Calculated properties

Cr3N2 (R-3c, #167) was studied in DFT-r2SCAN, where its unit cell volume (hexagonal axes, 30 atoms) equals 295.2 Å³.
Within r2SCAN+rVV10, Rb2CuTaS4 (Fddd) is found to have a unit-cell volume of 1748 Å³ and a number of formula units Z of 8.
ZrO2 (Pca21, #29) was studied in DFT-PBEsol, where its volume of the conventional unit cell equals 134.8 Å³ and its number of formula units Z equals 4.
CdI2-type MgBr2 was studied in PBE+D3(BJ), where its volume of the conventional unit cell (Z = 1) equals 79.11 Å³.
Within DFT-r2SCAN, MoZnB (Cmcm, #63) is found to have a unit cell volume (12 atoms) of 139.7 Å³.
PdPt3Te4 (Cm, #8) was studied in DFT (LDA), where its unit-cell volume equals 354.0 Å³ and its number of formula units Z equals 2.
Ca3In2Ge3O12 (Ia-3d) was studied in r2SCANh, where its unit cell volume equals 1987 Å³ and its number of atoms in the cell equals 160.
ZrTiFe2H2 (C2/m, #12) was studied in SOGGA11, where its volume of the unit cell (24 atoms) equals 257.7 Å³.
PdPt3Hg2Te6 (P-3m1, #164) was studied in PW91, where its unit cell volume equals 308.0 Å³, its number of atoms in the cell equals 12 and its volume per atom equals 25.67 Å³.
kesterite-type Cu2ZnGeSe4 was studied in SCAN, where its unit cell volume equals 345.9 Å³ and its number of atoms in the cell equals 16.
hessite (Ag2Te) was studied in SevenNet-l3i5 (machine-learned potential), where its cell volume V (12 atoms) equals 281.8 Å³.
Mo4Co2NiPt (Pmm2, #25) was studied in DFT-r2SCAN, where its unit cell volume (Z = 2) equals 214.3 Å³ and its volume per atom equals 13.39 Å³.
Within SevenNet-0 (machine-learned potential), Cs3AuO (Pm-3m, #221) is found to have a unit cell volume (5 atoms) of 199.3 Å³ and a volume per atom of 39.85 Å³.
Hf3TaC (Pm-3m, #221) was studied in DFT-r2SCAN, where its cell volume equals 90.68 Å³ and its number of atoms in the cell equals 5.
Within DFT-PBEsol, Au4CuAl (Cmmm) is found to have a unit cell volume of 187.4 Å³ and a number of atoms in the cell of 12.
YGa2AlN4 (Pmm2, #25) was studied in r2SCAN+D3(BJ), where its volume of the conventional unit cell equals 99.19 Å³, its number of atoms in the cell equals 8 and its volume per atom equals 12.40 Å³.
Within DFT-PBEsol, MoHg6 (Fm-3m, #225) is found to have a unit cell volume (Z = 4) of 608.2 Å³ and a volume per atom of 21.72 Å³.
Within WC, LaRuSi3 (I4mm, #107) is found to have a volume of the unit cell (Z = 2) of 178.6 Å³.
Ca3SSe2 (Immm) was studied in PBEsol+D3, where its volume of the conventional unit cell (Z = 2) equals 286.9 Å³.
Within DFT-r2SCAN, ScPt5Ga (P4/mmm, #123) is found to have a volume of the conventional unit cell (Z = 1) of 113.0 Å³.
Within GFN1-xTB (tight binding), karrooite (MgTi2O5) is found to have a volume of the conventional unit cell of 318.3 Å³ and a number of formula units Z of 4.
Within DFT-r2SCAN, MnCoAlB2 (Amm2, #38) is found to have a volume of the conventional unit cell of 89.09 Å³ and a number of formula units Z of 2.
Within DFT-r2SCAN, Ca2Rh2Zn3Ga (Cm, #8) is found to have a cell volume (Z = 2) of 299.2 Å³ and a volume per atom of 18.70 Å³.
Sc3Ru2Ni (P4/mmm, #123) was studied in DFT-r2SCAN, where its volume of the unit cell equals 96.40 Å³ and its number of atoms in the cell equals 6.
Within DFT-PBE, V3B2O8 (C2/m, #12) is found to have a unit-cell volume of 220.5 Å³, a number of atoms in the cell of 26 and a volume per atom of 8.480 Å³.
Within DFT-r2SCAN, KLaAl4Si4 (P-3m1, #164) is found to have a unit cell volume (Z = 1) of 231.2 Å³.
C24H32N10O10Zn (P-1, #2) was studied in r2SCAN+rVV10, where its unit-cell volume (Z = 1) equals 689.1 Å³ and its volume per atom equals 8.950 Å³.
V2MoCr (P4/mmm, #123) was studied in DFT-r2SCAN, where its unit cell volume (4 atoms) equals 54.40 Å³.
Within GAM, Zr2Pd4HgAu (Cmmm, #65) is found to have a unit-cell volume of 287.7 Å³ and a number of formula units Z of 2.
La3RhSe2 (I4/mmm, #139) was studied in DFT-HSE06, where its cell volume V (12 atoms) equals 335.5 Å³ and its volume per atom equals 27.96 Å³.
Within r2SCAN+rVV10, In2SnO4 (P21/c) is found to have a conventional cell volume of 839.4 Å³ and a number of atoms in the cell of 56.
BAs (P63/mmc, #194) was studied in rev-vdW-DF2, where its unit-cell volume equals 72.97 Å³, its number of atoms in the cell equals 4 and its volume per atom equals 18.24 Å³.